Computed values

- 37In2O3·41.1SnO2·21.9ZnO glass: r2SCAN+rVV10 (remark: a learned potential made the glass; this method failed its lab check; its conductivities tend to be low) AF thermal conductivity at 600 K 0.903 W/(m·K)
- As30Te59Se11 glass: r2SCAN+rVV10 (remark: a learned potential made the glass; this method failed its lab check; its conductivities tend to be low) AF thermal conductivity at 100 K 0.123 W/(m·K), AF thermal conductivity at 150 K 0.127 W/(m·K), AF thermal conductivity at 200 K 0.129 W/(m·K), AF thermal conductivity at 250 K 0.130 W/(m·K), AF thermal conductivity at 400 K 0.131 W/(m·K), AF thermal conductivity at 500 K 0.131 W/(m·K)
- Si0.85Ba0.15O0.705N0.763 glass: r2SCAN+rVV10 (remark: a learned potential made the glass; this method failed its lab check; its conductivities tend to be low) AF thermal conductivity at 100 K 0.344 W/(m·K), AF thermal conductivity at 150 K 0.514 W/(m·K), AF thermal conductivity at 200 K 0.642 W/(m·K), AF thermal conductivity at 250 K 0.739 W/(m·K), AF thermal conductivity at 400 K 0.913 W/(m·K), AF thermal conductivity at 500 K 0.976 W/(m·K)
- amorphous Al56Lu33Ti11 oxide: r2SCAN+rVV10 (remark: a learned potential made the glass; this method failed its lab check; its conductivities tend to be low) AF thermal conductivity at 100 K 0.367 W/(m·K), AF thermal conductivity at 150 K 0.549 W/(m·K), AF thermal conductivity at 200 K 0.693 W/(m·K), AF thermal conductivity at 250 K 0.801 W/(m·K), AF thermal conductivity at 400 K 0.983 W/(m·K), AF thermal conductivity at 500 K 1.04 W/(m·K)
- 29Al2O3-55.1HfO2-15.9La2O3 glass (mol%): r2SCAN+rVV10 (remark: a learned potential made the glass; this method failed its lab check; its conductivities tend to be low) AF thermal conductivity at 100 K 0.368 W/(m·K), AF thermal conductivity at 150 K 0.526 W/(m·K), AF thermal conductivity at 200 K 0.647 W/(m·K), AF thermal conductivity at 250 K 0.736 W/(m·K), AF thermal conductivity at 400 K 0.883 W/(m·K), AF thermal conductivity at 500 K 0.930 W/(m·K)
- Sb37S63 glass: r2SCAN+rVV10 (remark: a learned potential made the glass; this method failed its lab check; its conductivities tend to be low) AF thermal conductivity at 600 K 0.216 W/(m·K)
- C81H19 glass (density 2.482 g/cm³): r2SCAN+rVV10 (remark: a learned potential made the glass; this method failed its lab check; its conductivities tend to be low) AF thermal conductivity at 600 K 2.58 W/(m·K)
- B78C13H9 glass (density 2.095 g/cm³): r2SCAN+rVV10 (remark: a learned potential made the glass; this method failed its lab check; its conductivities tend to be low) AF thermal conductivity at 600 K 1.74 W/(m·K)
- amorphous In62Ga38 oxide: r2SCAN+rVV10 (remark: a learned potential made the glass; this method failed its lab check; its conductivities tend to be low) AF thermal conductivity at 100 K 0.447 W/(m·K), AF thermal conductivity at 150 K 0.587 W/(m·K), AF thermal conductivity at 200 K 0.682 W/(m·K), AF thermal conductivity at 250 K 0.748 W/(m·K), AF thermal conductivity at 400 K 0.848 W/(m·K), AF thermal conductivity at 500 K 0.878 W/(m·K)
- Ge45Sb18Te37 glass: r2SCAN+rVV10 (remark: a learned potential made the glass; this method failed its lab check; its conductivities tend to be low) AF thermal conductivity at 600 K 0.167 W/(m·K)
- Ge25Te27S48 glass: r2SCAN+rVV10 (remark: a learned potential made the glass; this method failed its lab check; its conductivities tend to be low) AF thermal conductivity at 100 K 0.126 W/(m·K), AF thermal conductivity at 150 K 0.138 W/(m·K), AF thermal conductivity at 200 K 0.144 W/(m·K), AF thermal conductivity at 250 K 0.147 W/(m·K), AF thermal conductivity at 400 K 0.152 W/(m·K), AF thermal conductivity at 500 K 0.153 W/(m·K)
- B54N46 glass (density 2.151 g/cm³): r2SCAN+rVV10 (remark: a learned potential made the glass; this method failed its lab check; its conductivities tend to be low) AF thermal conductivity at 600 K 2.18 W/(m·K)
- 56.2In2O3·43.8ZnO glass: r2SCAN+rVV10 (remark: a learned potential made the glass; this method failed its lab check; its conductivities tend to be low) AF thermal conductivity at 600 K 0.894 W/(m·K)
- 54.4ZnO-18.3In2O3-27.2ZrO2 glass (mol%): r2SCAN+rVV10 (remark: a learned potential made the glass; this method failed its lab check; its conductivities tend to be low) AF thermal conductivity at 600 K 0.983 W/(m·K)
- amorphous Y79Al16La5 oxide: r2SCAN+rVV10 (remark: a learned potential made the glass; this method failed its lab check; its conductivities tend to be low) AF thermal conductivity at 600 K 1.00 W/(m·K)
- Si17Te70Se13 glass: r2SCAN+rVV10 (remark: a learned potential made the glass; this method failed its lab check; its conductivities tend to be low) AF thermal conductivity at 100 K 0.112 W/(m·K), AF thermal conductivity at 150 K 0.116 W/(m·K), AF thermal conductivity at 200 K 0.117 W/(m·K), AF thermal conductivity at 250 K 0.118 W/(m·K), AF thermal conductivity at 400 K 0.119 W/(m·K), AF thermal conductivity at 500 K 0.119 W/(m·K)
- Si55C12N28H5 glass (density 2.424 g/cm³): r2SCAN+rVV10 (remark: a learned potential made the glass; this method failed its lab check; its conductivities tend to be low) AF thermal conductivity at 600 K 1.03 W/(m·K)
- Ge17Si33S50 glass: r2SCAN+rVV10 (remark: a learned potential made the glass; this method failed its lab check; its conductivities tend to be low) AF thermal conductivity at 100 K 0.188 W/(m·K), AF thermal conductivity at 150 K 0.217 W/(m·K), AF thermal conductivity at 200 K 0.233 W/(m·K), AF thermal conductivity at 250 K 0.243 W/(m·K), AF thermal conductivity at 400 K 0.257 W/(m·K), AF thermal conductivity at 500 K 0.260 W/(m·K)
- Ag24Si10Sb13Se53 glass: r2SCAN+rVV10 (remark: a learned potential made the glass; this method failed its lab check; its conductivities tend to be low) AF thermal conductivity at 100 K 0.165 W/(m·K), AF thermal conductivity at 150 K 0.176 W/(m·K), AF thermal conductivity at 200 K 0.181 W/(m·K), AF thermal conductivity at 250 K 0.183 W/(m·K), AF thermal conductivity at 400 K 0.186 W/(m·K), AF thermal conductivity at 500 K 0.186 W/(m·K)
- 60Al2O3·40Y2O3 glass: r2SCAN+rVV10 (remark: a learned potential made the glass; this method failed its lab check; its conductivities tend to be low) AF thermal conductivity at 100 K 0.460 W/(m·K), AF thermal conductivity at 150 K 0.666 W/(m·K), AF thermal conductivity at 200 K 0.816 W/(m·K), AF thermal conductivity at 250 K 0.923 W/(m·K), AF thermal conductivity at 400 K 1.10 W/(m·K), AF thermal conductivity at 500 K 1.15 W/(m·K)
- Ge20Sb38Te23Se19 glass: r2SCAN+rVV10 (remark: a learned potential made the glass; this method failed its lab check; its conductivities tend to be low) AF thermal conductivity at 100 K 0.146 W/(m·K), AF thermal conductivity at 150 K 0.152 W/(m·K), AF thermal conductivity at 200 K 0.155 W/(m·K), AF thermal conductivity at 250 K 0.156 W/(m·K), AF thermal conductivity at 400 K 0.157 W/(m·K), AF thermal conductivity at 500 K 0.158 W/(m·K)
- 55Al2O3-45HfO2 glass (mol%): r2SCAN+rVV10 (remark: a learned potential made the glass; this method failed its lab check; its conductivities tend to be low) AF thermal conductivity at 600 K 1.28 W/(m·K)
- Hf0.8Si0.2O0.839N0.774 glass: r2SCAN+rVV10 (remark: a learned potential made the glass; this method failed its lab check; its conductivities tend to be low) AF thermal conductivity at 600 K 0.891 W/(m·K)
- 26.9Y2O3-46.2SiO2-15.4B2O3-11.5Al2O3 glass (mol%): r2SCAN+rVV10 (remark: a learned potential made the glass; this method failed its lab check; its conductivities tend to be low) AF thermal conductivity at 100 K 0.404 W/(m·K), AF thermal conductivity at 150 K 0.540 W/(m·K), AF thermal conductivity at 200 K 0.630 W/(m·K), AF thermal conductivity at 250 K 0.693 W/(m·K), AF thermal conductivity at 400 K 0.797 W/(m·K), AF thermal conductivity at 500 K 0.832 W/(m·K)